First-principles data

| formula | symmetry | functional | result |
|---|---|---|---|
| CuRhIr₂ | P4mm | MS1 | unit-cell volume 52.83 Å³; number of atoms in the cell 4 |
| SnIr | Cmcm | PBEsol | unit-cell volume (8 atoms) 153.6 Å³; volume per atom 19.20 Å³ |
| Ir₂BaSi₂ | I4/mmm | r2SCAN | unit-cell volume (Z = 2) 205.2 Å³ |
| antimony oxysulfide | Cmc2₁ | PBEsol | unit-cell volume 414.1 Å³; number of formula units Z 4; volume per atom 20.70 Å³ |
| Al₂BaSi₂ | I4/mmm | TM | unit-cell volume 212.2 Å³; number of atoms in the cell 10 |
| Ag₃Cs₃As₂ | R3̄m | r2SCAN | unit-cell volume (hexagonal axes) 802.6 Å³; number of atoms in the cell 24; volume per atom 33.44 Å³ |
| Zn₂Ni₆C | P4/mmm | r2SCAN | unit-cell volume (9 atoms) 95.58 Å³ |
| TiZrGe₂Si₂ | C2 | PBEsol | unit-cell volume 190.2 Å³; number of atoms in the cell 12; volume per atom 15.85 Å³ |
| MnTl₂Cl₄ | I4/mmm | r2SCAN+rVV10 | unit-cell volume 383.5 Å³; number of formula units Z 2 |
| RhCo₄ | I4/m | PBEsol | unit-cell volume 111.9 Å³; number of formula units Z 2 |
| CuSc₂Si₂ | C2/m | r2SCAN | unit-cell volume (20 atoms) 330.6 Å³ |
| Sn₂W₃V₃ | R32 | r2SCAN | unit-cell volume (hexagonal axes, Z = 3) 378.2 Å³ |
| FePd₂Co₂ | I4mm | PBEsol | unit-cell volume (Z = 2) 123.8 Å³ |
| Na₂RbSbF₆ | R3 | r2SCAN | unit-cell volume (hexagonal axes) 479.4 Å³; number of formula units Z 3; volume per atom 15.98 Å³ |
| Si₇C | Pm | PBEsol | unit-cell volume 137.8 Å³; number of formula units Z 1 |
| Sm3Rh4Sn13 | Pm-3n | r2SCAN | unit-cell volume 916.4 Å³; number of formula units Z 2 |